DFT results

| crystal | symmetry | theory | result |
|---|---|---|---|
| YbY2Th2 | R-3m | r²SCAN | unit cell volume (hexagonal axes) 495.6 Å³; number of formula units Z 3 |
| RuPtAg2Al4 | P4mm | HSE06 | unit cell volume 119.4 Å³; number of formula units Z 1 |
| CsLiAs2O6 | P1 | r²SCAN | unit cell volume 164.6 Å³; number of formula units Z 1; volume per atom 16.46 Å³ |
| Ag3Au2In | P1 | PBEsol | unit cell volume 104.4 Å³; number of formula units Z 1; volume per atom 17.40 Å³ |
| MgCu2GeSe4 | I-4 | PBEsol | unit cell volume 357.2 Å³; number of atoms in the cell 16 |
| UVS3 | Pnma | r²SCAN | unit cell volume (Z = 4) 394.2 Å³ |
| SrLaCrO4 | I4mm | r2SCAN+U | unit cell volume 186.1 Å³; number of atoms in the cell 14; volume per atom 13.29 Å³ |
| GeSeCl2 | Pnna | r2SCAN+rVV10 | unit cell volume 458.1 Å³; number of formula units Z 4 |
| MoPd7 | P4/mmm | r²SCAN | unit cell volume 118.8 Å³; number of formula units Z 1 |
| Ca3InO | Pm-3m | MACE-MPA-0 (machine-learned potential) | unit cell volume 118.4 Å³; number of formula units Z 1 |
| BeMg4SSe4 | R3m | r²SCAN | unit cell volume (hexagonal axes, Z = 3) 711.0 Å³; volume per atom 23.70 Å³ |
| InAs3O9 | P-6c2 | r²SCAN | unit cell volume (Z = 2) 445.9 Å³ |
| Hf2ZnC | Cmcm | PET-MAD-S 1.6 (machine-learned potential) | unit cell volume 246.2 Å³; number of atoms in the cell 16; volume per atom 15.39 Å³ |
| Ti2CoNiSi2 | Pmc21 | r²SCAN | unit cell volume 154.5 Å³; number of atoms in the cell 12 |
| CaZnSi2 | R-3m | PBEsol | unit cell volume (hexagonal axes, Z = 3) 230.2 Å³ |
| NaSb3F10 | P6_3 | r²SCAN | unit cell volume 447.7 Å³; number of atoms in the cell 28 |